DFT results

crystal	symmetry	functional	result
CrN₃WZr	P3m1, trigonal	PET-OMat-S (machine-learned potential)	conventional cell volume 62.34 Å³; number of atoms in the cell 6
GaInSe₂	Pm, monoclinic	PBE+D3(BJ)	unit cell volume 214.0 Å³; number of formula units Z 2
α-quartz SiO2	P3221	PBE+D3(BJ)	cell volume V 109.3 Å³; number of atoms in the cell 9
HfTiO4	Pmmm	r²SCAN	conventional cell volume 137.7 Å³; number of atoms in the cell 12
LaMgCoIn4	P4/mmm	r²SCAN	unit cell volume 162.6 Å³; number of formula units Z 1
Ca₂GaGe	Amm2, orthorhombic	SCAN	volume of the conventional unit cell (Z = 2) 202.6 Å³
CaSbY	I4/mmm, tetragonal	r2SCAN+rVV10	unit cell volume 343.8 Å³; number of atoms in the cell 12
CrFe₃	R3̄m, rhombohedral	WC	volume of the conventional unit cell (hexagonal axes) 132.1 Å³; number of formula units Z 3; volume per atom 11.01 Å³
ordered Na₀.₇₅Li₀.₂₅Cl	Pm3̄m, cubic	PBE+D4	volume of the unit cell (8 atoms) 171.5 Å³
Nb₂PtTe₆	C2/m, monoclinic	optB86b-vdW	cell volume (18 atoms) 483.1 Å³
Mn2SeTe	P-6m2	optB88-vdW	cell volume 84.20 Å³; number of atoms in the cell 4
Rb2CaH4	I4/mmm	r²SCAN	volume of the conventional unit cell 297.2 Å³; number of formula units Z 2
PdNiGeSi	P21	PBEsol	unit cell volume (Z = 2) 111.4 Å³
Bi₂CaCu₂O₈Sr₂ (Bi2212)	I4/mmm, tetragonal	LDA	unit cell volume 406.1 Å³; number of atoms in the cell 30
Pb₄SSeTe₂	P2/m, monoclinic	PET-OMat-S (machine-learned potential)	volume of the conventional unit cell 255.0 Å³; number of atoms in the cell 8
HfS₂Te₂W	P3m1, trigonal	LDA	conventional cell volume 133.1 Å³; number of formula units Z 1; volume per atom 22.18 Å³
Br₄FeNa₂	Cmmm, orthorhombic	HSE06	unit-cell volume 406.0 Å³; number of atoms in the cell 14
Co2ScAl3O8	R-3m	r2SCAN+U	conventional cell volume (hexagonal axes, Z = 3) 423.8 Å³
ordered Cd₀.₅Zn₀.₅O	R3m, rhombohedral	PBEsol	unit-cell volume (hexagonal axes, 12 atoms) 167.8 Å³
BaZrTeO6	P-31c	r²SCAN	cell volume V (Z = 2) 290.9 Å³; volume per atom 16.16 Å³
Br₆In₂NaPu	R3, rhombohedral	r2SCAN+U	unit cell volume (hexagonal axes) 1077 Å³; number of formula units Z 3; volume per atom 35.91 Å³
AgAl₃Ga₂Li₃	P6̄2m, hexagonal	PET-MAD-S 1.6 (machine-learned potential)	unit cell volume 144.2 Å³; number of formula units Z 1
calcium cyanamide	P6₃/mmc, hexagonal	r²SCAN	volume of the unit cell (8 atoms) 116.6 Å³; volume per atom 14.57 Å³
Hg3SeTe2	C222	PBEsol	unit cell volume (Z = 4) 784.3 Å³
LaY3As4	Pm-3m	PBEsol	unit-cell volume (8 atoms) 200.0 Å³
LaSe₆Y₃	P2₁/m, monoclinic	r2SCAN+rVV10	cell volume (Z = 2) 539.0 Å³; volume per atom 26.95 Å³
CoNiPt	P3₁12, trigonal	r²SCAN	conventional cell volume 111.4 Å³; number of atoms in the cell 9
CN₂OTi₄	P2/m, monoclinic	r²SCAN	unit cell volume 77.71 Å³; number of atoms in the cell 8
AgCuZr₄	P4/mmm, tetragonal	HSE06	volume of the conventional unit cell 122.8 Å³; number of formula units Z 1
AlGa₃N₄	R3m, rhombohedral	r²SCAN	unit cell volume (hexagonal axes) 267.3 Å³; number of formula units Z 3; volume per atom 11.14 Å³
Ba₂InS₆U	P2₁/c, monoclinic	r²SCAN	unit-cell volume 1044 Å³; number of formula units Z 4
YSeCl	Pmmn	rev-vdW-DF2	unit-cell volume 170.7 Å³; number of atoms in the cell 6